{"formula": "Ag2La2O2SeTe", "sg": "P4mm", "xc": "r²SCAN", "isochoric heat capacity (50 K) [J/(mol K)]": 80.0, "isochoric heat capacity (100 K) [J/(mol K)]": 132.8, "isochoric heat capacity (200 K) [J/(mol K)]": 172.0, "isochoric heat capacity (298 K) [J/(mol K)]": 184.8, "isochoric heat capacity (600 K) [J/(mol K)]": 196.0, "isochoric heat capacity (1000 K) [J/(mol K)]": 198.4}
{"formula": "La5Sc4Si4", "sg": "I4/m", "xc": "r²SCAN", "energy above hull [meV/atom]": 60, "cohesive energy [eV/atom]": 4.77, "states at Fermi level [per eV per atom]": 0.52, "unenhanced Sommerfeld coefficient [mJ/(mol K²)]": 16.1, "density [g/cm³]": 4.74}
{"formula": "Y5Ga2Ge", "sg": "I4/mcm", "xc": "r²SCAN", "energy above hull [meV/atom]": 38, "cohesive energy [eV/atom]": 4.45, "states at Fermi level [per eV per atom]": 0.80, "unenhanced Sommerfeld coefficient [mJ/(mol K²)]": 15.12, "density [g/cm³]": 5.37}
{"formula": "CaPt4Sn2", "sg": "P42/mnm", "xc": "r²SCAN", "energy above hull [meV/atom]": 165, "cohesive energy [eV/atom]": 5.10, "states at Fermi level [per eV per atom]": 0.40, "unenhanced Sommerfeld coefficient [mJ/(mol K²)]": 6.65, "density [g/cm³]": 12.9, "formation energy with spin-orbit coupling [eV/atom]": -0.586}